Calculated properties

r2SCAN+rVV10 gives CeLaN2I in P2_1/m, no. 11 a hull distance of 0.0 meV atom⁻¹, an atomisation energy per atom of 5.73 eV/atom, a density of 5.88 g/cc and an energy of formation including the spin-orbit interaction of -1.799 eV/atom.
r2SCAN+rVV10 predicts that Cs3CaHg2Cl9 in P-3m1 has a hull distance of 11 meV atom⁻¹, an atomisation energy per atom of 3.08 eV/atom, a density of 4.28 g/cc and an energy of formation including the spin-orbit interaction of -1.883 eV/atom.
r2SCAN gives PaNiSrS3 in Cmcm, no. 63 a hull distance of 30 meV atom⁻¹, an atomisation energy per atom of 5.39 eV/atom, a density of 6.15 g/cc and an energy of formation including the spin-orbit interaction of -1.773 eV/atom.
r2SCAN+U predicts that Ga-1212 GaCu2EuSr2O7 has a hull distance of 0.0 meV atom⁻¹ and a density of 6.18 g/cc.
r2SCAN+U predicts that NiP3O9 in P2_12_12_1, no. 19 has a hull distance of 68 meV atom⁻¹ and a density of 3.38 g/cc.
r2SCAN predicts that strontium chromate in I4_1/amd, no. 141 has a hull distance of 9 meV atom⁻¹, an atomisation energy per atom of 5.32 eV/atom and a density of 3.65 g/cc. Experiment gives SrCrO4 (monoclinic, P21/c) a density of 3.895 g/cm³ (288 K).
r2SCAN gives Au2Al2SeS3 in C2 a hull distance of 116 meV atom⁻¹, an atomisation energy per atom of 3.88 eV/atom, a density of 5.91 g/cc and an energy of formation including the spin-orbit interaction of -0.686 eV/atom.
r2SCAN gives Na4GeO3 in Cc, no. 9 a hull distance of 14 meV atom⁻¹, an atomisation energy per atom of 3.67 eV/atom and a density of 2.92 g/cc.
r2SCAN gives EuNaP2O7 in P2_1/c, no. 14 a hull distance of 0.0 meV atom⁻¹, an atomisation energy per atom of 5.44 eV/atom and a density of 4.18 g/cc.
r2SCAN predicts that IrLi6CsO6 in R-3m, no. 166 has a hull distance of 30 meV atom⁻¹, an atomisation energy per atom of 4.17 eV/atom, a density of 5.31 g/cc and an energy of formation including the spin-orbit interaction of -1.727 eV/atom.
r2SCAN predicts that MnZn4Se4S in Imm2, no. 44 has a hull distance of 13 meV atom⁻¹, an atomisation energy per atom of 3.11 eV/atom and a density of 4.90 g/cc.
r2SCAN predicts that Nb2Sm5O12 in C2/m, no. 12 (remark: 4f levels left out) has a hull distance of 1 meV atom⁻¹, a density of 6.91 g/cc and a net moment of the non-4f electrons of 0.00 μB per formula unit.
r2SCAN gives lanthanum iron arsenide oxide in P4/nmm, no. 129 a hull distance of 0.0 meV atom⁻¹, an atomisation energy per atom of 5.59 eV/atom and a density of 6.48 g/cc.
r2SCAN+U predicts that TlMnB2O6 in P-1, no. 2 has a hull distance of 19 meV atom⁻¹, a density of 6.06 g/cc and an energy of formation including the spin-orbit interaction of -2.061 eV/atom.
r2SCAN+rVV10 gives yttrium(III) chloride in P-31c, no. 163 a hull distance of 29 meV atom⁻¹, an atomisation energy per atom of 4.75 eV/atom and a density of 2.71 g/cc. Experimentally, YCl3 (C2/m) has a cohesive energy of 4.64 eV per atom (heats of formation) and a density of 2.67 g/cm³.
r2SCAN+U gives FeSrTeO6 in P-31c, no. 163 a hull distance of 18 meV atom⁻¹, a density of 4.92 g/cc and an energy of formation including the spin-orbit interaction of -1.821 eV/atom.
r2SCAN+U gives Li4V(BO3)2 in Pnnm a hull distance of 26 meV atom⁻¹ and a density of 2.77 g/cc.
r2SCAN+U+rVV10 gives rubidium cobalt trichloride in P6_3/mmc, no. 194 a hull distance of 0.0 meV atom⁻¹ and a density of 3.37 g/cc.
r2SCAN+rVV10 predicts that EuNaRb2Cl6 in Fm-3m, no. 225 has a hull distance of 40 meV atom⁻¹, an atomisation energy per atom of 3.62 eV/atom and a density of 3.09 g/cc.
r2SCAN+rVV10 predicts that C7H7CuINO in P212121 has a hull distance of 218 meV atom⁻¹, an atomisation energy per atom of 4.79 eV/atom, a density of 2.49 g/cc and an energy of formation including the spin-orbit interaction of -0.143 eV/atom.
r2SCAN+U gives V2Mg3Si4O14 in C2/c, no. 15 a hull distance of 92 meV atom⁻¹ and a density of 3.31 g/cc.
r2SCAN+rVV10 gives NpHAt2 in R3m, no. 160 a hull distance of 0.0 meV atom⁻¹, a density of 9.15 g/cc and an energy of formation including the spin-orbit interaction of -0.869 eV/atom.
r2SCAN+rVV10 gives AcTlCs2Br6 in P2_1/c, no. 14 a hull distance of 59 meV atom⁻¹, an atomisation energy per atom of 3.60 eV/atom, a density of 4.64 g/cc and an energy of formation including the spin-orbit interaction of -1.916 eV/atom.
r2SCAN+U gives CdFeTi(PO4)3 in R3c a hull distance of 0.0 meV atom⁻¹ and a density of 3.65 g/cc.